Simulation summary

Cd4Se3S in P-43m
functional: PBE+rVV10L
theoretical widest gap near the Fermi level: 0.638 eV
theoretical gap between filled and empty levels: 0.638 eV

H$_6$InK$_2$Na in Fm-3m, no. 225
functional: r2SCANh
theoretical band gap: 2.3 eV